When La4PTe2O [P2/m] is calculated with MACE-MPA-0 (machine-learned potential), the cell volume V is 221.1 Å³ and the number of atoms in the cell is 8.
We ran r²SCAN-L on BaO (barium oxide) [F-43m, no. 216] and found that its cell volume is 206.9 Å³ and its number of atoms in the cell is 8.